Formula & Space group & Functional & Remark & Energy of formation [eV/atom] \\
\hline
WAs & I41md & PBEsol & doubtful: it includes the strain energy of another functional's geometry & 0.1 \\